First-principles data

C14 Laves phase Au₂K | r²SCAN | conventional cell volume (Z = 4) 273.6 Å³
CdAg₂SiS₃Te in Cm, monoclinic | r²SCAN | conventional cell volume (Z = 2) 387.2 Å³
Al₄SiC₄ in P6₃mc, hexagonal | HSE06 | conventional cell volume (18 atoms) 200.9 Å³ | volume per atom 11.16 Å³
V₄ZrS₈ in P6₃/mmc, hexagonal | r²SCAN | conventional cell volume (Z = 2) 462.8 Å³